DFT results

8H-silicon carbide(11-20) surface, top layer SiC, then SiC by r2SCAN → outward displacement of the outermost Si atoms relative to the slab centre -0.24 angstrom, outward displacement of the outermost C atoms relative to the slab centre -0.02 angstrom
PtBa2KO6 in No. 123 by r2SCAN (remark: doubtful) → DOS near EF (about ±0.2 eV) 1.117 states/eV per atom
Ga3Zn2Sr in No. 191 by r2SCAN → modulus of the zinc nuclear quadrupole coupling e²Qq/h 10.5 MHz, highest-frequency Zn NQR line 3.16 MHz, EFG Vzz (Ga) 2.69 ×10²¹ V/m², EFG asymmetry parameter η at the Ga site 0.90, modulus of the gallium nuclear quadrupole coupling e²Qq/h 11.1 MHz, highest-frequency Ga NQR line 6.25 MHz
GaBi6O12 in No. 148 by r2SCAN → density 9.16 g/cc